DFT results

Task: estimate the HSE06 result for GaInN$_4$Sc$_2$ (C2/m, no. 12).
Answer: cell volume 178.0 Å³ and number of atoms in the cell 16

Q: What does PET-OMAD-S+D3(BJ) (machine-learned potential) give for α-cristobalite-like CO2 (P41212)?
A: The cell volume is 89.35 Å³ and the number of formula units Z is 4.

Q: What does PBE give for AlO$_3$Sb (R-3, no. 148)?
A: The cell volume (hexagonal axes) is 498.6 Å³, the number of atoms in the cell is 30 and the volume per atom is 16.62 Å³.

Q: What does r²SCAN give for CNNb$_2$ (Amm2, no. 38)?
A: The cell volume is 284.6 Å³, the number of atoms in the cell is 24 and the volume per atom is 11.86 Å³.

Q: What does r²SCAN give for GeNbO$_4$ (I4$_1$md, no. 109)?
A: The cell volume is 255.1 Å³ and the number of atoms in the cell is 24.

Q: What does r2SCAN+D3(BJ) give for RhS$_5$Sb$_3$Se$_3$ (Cm, no. 8)?
A: The cell volume (24 atoms) is 553.3 Å³.

Task: estimate the r²SCAN result for MnPd5 (C2/m) (remark: not the ground state).
Answer: cell volume (12 atoms) 179.2 Å³ and volume per atom 14.93 Å³

Task: estimate the PET-OMat-S (machine-learned potential) result for AsGa$_3$P$_2$ (Imm2, no. 44).
Answer: cell volume (Z = 2) 261.4 Å³

Q: What does PBEsol give for InAlSb2 (P-4m2)?
A: The cell volume is 127.3 Å³, the number of formula units Z is 1 and the volume per atom is 31.83 Å³.

Q: What does PBEsol give for LaCmBr$_3$Cl$_3$ (P-6, no. 174)?
A: The cell volume is 215.4 Å³ and the number of atoms in the cell is 8.

Task: estimate the r²SCAN result for CuS$_3$SrY (P2$_1$/m, no. 11).
Answer: cell volume (Z = 2) 272.3 Å³

Task: estimate the PET-OMAD-S (machine-learned potential) result for HfMg$_2$O$_4$ (Imma, no. 74).
Answer: cell volume 326.9 Å³ and number of formula units Z 4

Q: What does r2SCAN+rVV10 give for Ca$_3$O$_9$U$_2$ (C2/c, no. 15)?
A: The cell volume is 842.2 Å³ and the number of formula units Z is 4.

Task: estimate the MS0 result for AlMg (Cmcm, no. 63) (remark: doubtful: it relaxed to a cell whose proportions differ from the given one's by over 8%).
Answer: cell volume (8 atoms) 158.0 Å³

Task: estimate the r²SCAN result for Al$_3$CuO$_5$ (C2/m, no. 12).
Answer: cell volume (108 atoms) 1021 Å³

Q: What does r²SCAN give for Al$_{48}$MgSi$_{10}$Th (P4/m, no. 83)?
A: The cell volume (60 atoms) is 966.6 Å³.